First-principles data

compound & symmetry & case & method & remark & result \\
\hline
1L WSSe (S side down) on a Co(0001) electrode & - & - & r2SCAN+rVV10 & - & unrelaxed work of separation W_sep 1.12 J m⁻²; sheet-to-surface distance 2.26 Å; contact work function 5.14 eV; vacuum level (VL) shift due to the added sheet -1.23 eV \\
cubic Ba2YNbO6 (BYNO) & Fm-3m & - & r2SCAN meta-GGA & - & incompressibility 148 GPa \\
tetragonal BiIn3Te2 & I4/mmm & - & r2SCAN+rVV10 & metallic, and in good metals electrons carry most of the heat & charge-carrier thermal conductivity LσT at 300 K calculated with r²SCAN 30 W/m·K; ratio of bulk modulus to shear modulus 2.16; vl 3.27 km/s; sound velocity vT (shear mode) 1.75 km/s; average acoustic velocity 1.95 km/s; Debye temperature (ΘD) 187 K; minimal lattice thermal conductivity (k_min) 0.39 W/m·K \\
orthorhombic MnCr2WO8 & Cmmm & - & r2SCAN+U & - & enthalpy of formation -2.15 eV atom⁻¹ \\
Re(10-10)/cubic GaN(100) & - & - & r2SCAN+rVV10 & - & shortest interfacial contact distance 2.01 Å; interfacial dipole energy -2.22 eV \\
tetragonal perovskite strontium zirconate & - & Fe substitutional on Zr (Fe_Zr) & r2SCAN with HSE06 band edges & further charges may be stable; The perfect crystal gains by a distortion that a defect or a carrier set off in another calculation, so it is probably unstable at 0 K, and these numbers are for the undistorted form & number of unpaired spins in charge state +2 4; number of unpaired spins in charge state +1 3; number of unpaired spins in charge state 0 4; number of unpaired spins in charge state -1 5; number of unpaired spins in charge state -2 4 \\
orthorhombic Pd2Au2Sn & Imma & - & r2SCAN meta-GGA & - & V/N 17.6 Å³/atom \\
body-centered cubic sodium & - & - & r2SCAN meta-GGA & - & ε″ (interband, 0.5 eV) 0.00; ε″ (interband, 0.75 eV) 0.00; ε″ (interband, 1 eV) 0.00; ε″ (interband, 1.25 eV) 0.00; ε″ (interband, 1.5 eV) 0.00; ε″ (interband, 2 eV) 0.00 \\
LiBaNpF8 & P1 & - & r2SCAN+U & - & magnitude of CQ(Ba) 41.4 MHz; highest zero-field quadrupole resonance frequency of the Ba nuclei 20.8 MHz \\
zinc-blende GeSi & F-43m & Ru on Ge's site & r2SCAN with HSE06 band edges & further charges may be stable & charge-state transition level (0/−1) referenced to the VBM 0.83 eV; charge-state transition level (0/−1) under the CBM 0.27 eV \\
monoclinic C4H2OS4 & P21/c & - & r2SCAN+rVV10 & - & S 3p orbital occupancy per atom 3.8; sulfur 3p band centre (filled states only, valence band top at zero) -4.09 eV \\
trigonal HfNb2S6 & P-31m & - & r2SCAN+D3(BJ) & without LO-TO splitting & highest Γ-point phonon frequency 373 1/cm \\
monoclinic Li4HfGeO6 & C2 & - & r2SCAN + SOC & - & VB spin splitting 0.00 meV; spin-splitting energy ΔE (CB) 0.00 meV \\
orthorhombic CaCuSn & Pnma & - & r2SCAN meta-GGA & - & unit-cell edge length a 7.402 Å; unit cell dimension b 4.557 Å; cell length c 7.834 Å \\
Nd(IO3)3 & P21/c & S on O's site, site 4e at 0.33 0.59 0.88, in equilibrium with the phases into which the crystal would decompose & r2SCAN with HSE06 band edges & further charges may be stable & formation energy at the VBM for charge state +3 3.84 eV; formation energy at the VBM for charge state +2 5.83 eV; formation energy at the VBM for charge state +1 7.47 eV; formation energy at the VBM for charge state 0 8.52 eV \\
tetragonal InPS4 & I-4 & Sn substitutional on In (Sn_In), in the growth limit that most favours this defect & r2SCAN with HSE06 band edges & further charges may be stable & formation energy at the VBM for charge state +1 -0.88 eV; formation energy at the VBM for charge state 0 0.98 eV; formation energy at the VBM for charge state -1 2.83 eV \\
bilayer SnPS3 & - & - & r2SCAN+rVV10 & this method failed a lab check: work of separation & work of adhesion (Wad) 0.216 J m⁻² \\
HfThCl8 & I-4m2 & +0.5% biaxial strain in the (110) plane & DFT (PBEsol) & - & static relative permittivity 12.5 \\
tetragonal Sc5SnBi4 & I4/m & - & r2SCAN+rVV10 & - & ωp 3.07 eV; Fermi-surface rms average of vF 6.31 ×10⁵ m/s; figure of merit ρ0λ 34.4 ×10⁻¹⁶ Ω m²; smallest intraband plasma frequency 3.05 eV; plasma frequency along the direction where it is highest 3.11 eV; best-axis ρλ 33.7 ×10⁻¹⁶ Ω m² \\
orthorhombic BaIrIn4(101) surface & Pmma & Ba-terminated, with In beneath & r2SCAN meta-GGA & - & work function Φ 2.99 eV \\
tetragonal CaHBr (calcium hydride bromide) & P4/nmm & - & r2SCAN+rVV10 & - & exfoliation energy per unit area 17.1 meV Å⁻²; E_exfol/atom 42 meV per atom; monolayer IP 7.11 eV; monolayer electron affinity χ 2.44 eV; layer thickness between outermost atomic planes 5.32 Å \\
hexagonal Hf2GaB6 & P6/mmm & - & DFT (PBEsol) & - & lowest optical phonon frequency at Γ (imaginary shown as negative) 76.32 1/cm; ab-plane electron-phonon resistivity at 300 K 14.75 μΩ·cm; phonon-limited resistivity along the c axis at 300 K 11.86 μΩ·cm; electron-phonon coupling constant λ 0.445; 300 K electron mean free path 9.595 nm \\
monoclinic Ca7CuPt2O12 & C2 & - & r2SCAN meta-GGA & - & energy separation between the spin-up and spin-down valence band maxima 0.03 eV; energy separation between the spin-up and spin-down conduction band minima 1.54 eV \\
RbNa3Cu2P2 & Pm & - & r2SCAN meta-GGA & - & Vzz(Rb) -4.17 ×10²¹ V/m²; asymmetry parameter of the electric field gradient at Rb 0.23; magnitude of CQ(Rb) 13.5 MHz; highest zero-field quadrupole resonance frequency of the Rb nuclei 6.80 MHz; Vzz(Cu) -9.91 ×10²¹ V/m²; asymmetry parameter of the electric field gradient at Cu 0.18 \\
orthorhombic ordered ScP0.25As0.75 & Cmmm & +3% strain along the [010] axis, no transverse cell relaxation & PET-OMat-S (machine-learned potential) & - & lowest optical phonon frequency at Γ (imaginary shown as negative) 108.8 1/cm \\
tetragonal Ba4Zr3O10 & I4/mmm & Dy substitutional on Ba (Dy_Ba), Wyck. 4e, frac. coords 0 0 0.3, defect's lowest-energy growth limit & r2SCAN with HSE06 band edges & further charges may be stable & ΔHf (EF = E_VBM + Eg/2) -0.32 eV \\
monoclinic Na2SiGeH6 & Pm & - & MACE-MPA-0+D3(BJ) (machine-learned potential) & - & incompressibility 20 GPa \\
BiGaGeO5 & C2/c & - & r2SCAN meta-GGA & - & enthalpy of formation -1.74 eV atom⁻¹ \\
RbLi4Cu3F12 & Im-3 & - & r2SCAN meta-GGA & - & Fermi-level density of states 0.76 per eV per atom \\
triclinic ScAu8Ga2 & P-1 & - & r2SCAN meta-GGA & - & electronic density of states N(EF) with SO coupling 0.29 per eV per atom \\
Ag2Cu(SeO3)2 & C2/m & - & r2SCAN+U+rVV10 & - & Vzz(Se) -34.7 ×10²¹ V/m²; asymmetry parameter of the electric field gradient at Se 0.11 \\
rhombohedral CrHf3Se6 & R-3 & - & r2SCAN meta-GGA & - & Fermi-level density of states 0.29 per eV per atom \\